Within r²SCAN, TaTi4C4 (C2/m, No. 12) is found to have a volume of the conventional unit cell of 207.4 Å³, a number of atoms in the cell of 18 and a volume per atom of 11.52 Å³. AlScCs2Te4 (C2, No. 5) was studied in LDA, where its volume of the conventional unit cell equals 624.9 Å³ and its number of atoms in the cell equals 16. Within PET-MAD-S 1.6 (machine-learned potential), Rh4Mo (I4/mmm, No. 139) is found to have a volume of the conventional unit cell of 140.7 Å³, a number of atoms in the cell of 10 and a volume per atom of 14.07 Å³. ZrVSn (I4/mmm) was studied in HSE, where its volume of the conventional unit cell equals 231.8 Å³, its number of formula units Z equals 4 and its volume per atom equals 19.31 Å³. Within r²SCAN, CdBaP (C2/m, No. 12) is found to have a volume of the conventional unit cell (12 atoms) of 355.7 Å³. Within HSEsol, ordered CuGaSe1.5S0.5 (C2, No. 5) is found to have a volume of the conventional unit cell (16 atoms) of 329.0 Å³ and a volume per atom of 20.56 Å³. C10H2CuF12O4 (P-1) was studied in rVV10 (remark: doubtful: two programs disagree under rVV10), where its volume of the conventional unit cell (Z = 1) equals 335.2 Å³. WMoGeSi3 (Amm2) was studied in r²SCAN, where its volume of the conventional unit cell (12 atoms) equals 165.8 Å³ and its volume per atom equals 13.82 Å³. Within GGA-PBEsol, Hg2MgO3 (Immm, No. 71) is found to have a volume of the conventional unit cell of 154.2 Å³ and a number of atoms in the cell of 12. Within PET-OMat-S (machine-learned potential), CdPtNbLi (F-43m, No. 216) is found to have a volume of the conventional unit cell of 262.3 Å³, a number of formula units Z of 4 and a volume per atom of 16.39 Å³. Cu6PtPdCdMg3 (R3m, No. 160) was studied in PET-OMat-S (machine-learned potential), where its volume of the conventional unit cell (hexagonal axes, 36 atoms) equals 546.9 Å³ and its volume per atom equals 15.19 Å³. Within r²SCAN+rVV10, In3B2P3As2 (Imm2, No. 44) is found to have a volume of the conventional unit cell of 404.0 Å³ and a number of formula units Z of 2. Within PET-OMAD-S (machine-learned potential), VZn3 (Pm-3m) is found to have a volume of the conventional unit cell of 53.13 Å³ and a number of formula units Z of 1. Ga2NiLa (Cmmm, No. 65) was studied in r²SCAN+rVV10, where its volume of the conventional unit cell (16 atoms) equals 312.0 Å³ and its volume per atom equals 19.50 Å³. Within HSE06+D3(BJ), C18H12N2Se2 (P-1) (remark: doubtful: it relaxed to a cell whose proportions differ from the given one's by over 8%) is found to have a volume of the conventional unit cell (Z = 1) of 366.5 Å³ and a volume per atom of 10.78 Å³. Within r²SCAN, AgMgSr (I4/mmm, No. 139) is found to have a volume of the conventional unit cell (Z = 4) of 343.2 Å³. Pb3Mg2S3Se2 (R-3m, No. 166) was studied in GGA-PBEsol, where its volume of the conventional unit cell (hexagonal axes) equals 704.1 Å³ and its number of atoms in the cell equals 30. Zn14AgLi (Amm2, No. 38) was studied in r²SCAN, where its volume of the conventional unit cell (Z = 2) equals 455.7 Å³ and its volume per atom equals 14.24 Å³. Sn3NiCa (I4mm, No. 107) was studied in r²SCAN, where its volume of the conventional unit cell (Z = 2) equals 237.5 Å³. Within r²SCAN+D3, BiTeBr (P3m1) is found to have a volume of the conventional unit cell of 105.7 Å³ and a number of atoms in the cell of 3. Within MACE-MPA-0 (machine-learned potential), Cu2Ir (P-62m, No. 189) is found to have a volume of the conventional unit cell (9 atoms) of 119.3 Å³. Ni2ZrY (Amm2, No. 38) was studied in r²SCAN, where its volume of the conventional unit cell (8 atoms) equals 144.8 Å³ and its volume per atom equals 18.10 Å³. C7Ge4Si (P3m1) was studied in HSEsol+SOC, where its volume of the conventional unit cell (Z = 1) equals 130.9 Å³ and its volume per atom equals 10.91 Å³. Ni3Pd3Sn2 (Pm) was studied in LDA, where its volume of the conventional unit cell equals 109.9 Å³, its number of atoms in the cell equals 8 and its volume per atom equals 13.73 Å³. Within OFR2, NbIr (P4/mmm) is found to have a volume of the conventional unit cell (2 atoms) of 31.29 Å³ and a volume per atom of 15.64 Å³. ordered Zn2Si0.5Ge0.5O4 (F-43m, No. 216) was studied in r²SCAN, where its volume of the conventional unit cell equals 558.9 Å³, its number of atoms in the cell equals 56 and its volume per atom equals 9.981 Å³. CrAlZnO4 (Imma, No. 74) was studied in r²SCAN+U, where its volume of the conventional unit cell equals 276.4 Å³ and its number of formula units Z equals 4. Within r²SCAN+D3(BJ), SiAs (R3m) is found to have a volume of the conventional unit cell (hexagonal axes) of 271.6 Å³ and a number of formula units Z of 6. Ni2Pd2Fe3 (P-1, No. 2) was studied in GGA-PBEsol, where its volume of the conventional unit cell (7 atoms) equals 85.05 Å³ and its volume per atom equals 12.15 Å³. Within r²SCAN, LuNaP2S6 (P-1, No. 2) is found to have a volume of the conventional unit cell (20 atoms) of 445.2 Å³. Within HISS+SOC, V2HfBaO8 (P-3m1, No. 164) is found to have a volume of the conventional unit cell of 197.3 Å³ and a number of formula units Z of 1. Within PET-OMat-S (machine-learned potential), rock-salt TiC (Fm-3m, No. 225) is found to have a volume of the conventional unit cell (Z = 4) of 81.60 Å³ and a volume per atom of 10.20 Å³.